rock-salt cerium nitride by r2SCAN → magnetization 0.25 T, spin polarization of the density of states at the Fermi level 66 %
CdNpF6 [R-3] by r2SCAN → magnetization 0.25 T
Sc2Mn12Si7 [P-6] by r2SCAN → magnetization 0.031 T, spin polarization of the density of states at the Fermi level -10 %
Pu(PO4)F [Pnma] by r2SCAN → magnetization 0.49 T
MnGe5Cl12 [C2/m] by r2SCAN+U+rVV10 → magnetization 0.13 T
Zr3Fe3CuGe2 [P-62m] by r2SCAN → magnetization 0.58 T, spin polarization of the density of states at the Fermi level 8 %
Nb6NiRu [Pm-3] by r2SCAN → magnetization 0.026 T, spin polarization of the density of states at the Fermi level 1 %
Ba5Zn2In [I4/mcm] by r2SCAN → magnetization 0.007 T, spin polarization of the density of states at the Fermi level 34 %
KEuPO4 [Pnma] by r2SCAN → magnetization 0.83 T
FeCo3 [Pnma] by r2SCAN → magnetization 2.14 T, spin polarization of the density of states at the Fermi level -71 %
K3La3PuO8 [R-3m] by r2SCAN → magnetization 0.16 T
olivine-type CaCoGeO4 by r2SCAN+U → magnetization 0.39 T
Ag7InF12 [R-3] by r2SCAN → magnetization 0.077 T, spin polarization of the density of states at the Fermi level -99 %
AmI4 [P-1] by r2SCAN+rVV10 → magnetization 0.34 T, spin polarization of the density of states at the Fermi level 100 %
K3Ce3MnS8 [R-3m] by r2SCAN+rVV10 → magnetization 0.17 T, spin polarization of the density of states at the Fermi level 100 %
Ba2AuNpS5 [Cmc21] by r2SCAN+rVV10 → magnetization 0.013 T, spin polarization of the density of states at the Fermi level 38 %
Cs3RbMn2Br9 [P-3m1] by r2SCAN+U+rVV10 → magnetization 0.20 T, spin polarization of the density of states at the Fermi level 100 %
Rb2CaCu3F12 [C2/m] by r2SCAN → magnetization 0.067 T, spin polarization of the density of states at the Fermi level 53 %
KEuMnH6 [F-43m] by r2SCAN → magnetization 0.54 T
CsCoRe2O8 [C2/m] by r2SCAN+U → magnetization 0.10 T
CsPu2Cl5 [Immm] by r2SCAN+rVV10 → magnetization 0.60 T
AcNpO4 [C2/c] by r2SCAN+U → magnetization 0.25 T
Li4MnSi2O7 [Cc] by r2SCAN+U → magnetization 0.41 T
BaAcMnO4 [I4mm] by r2SCAN+U → magnetization 0.45 T, spin polarization of the density of states at the Fermi level 100 %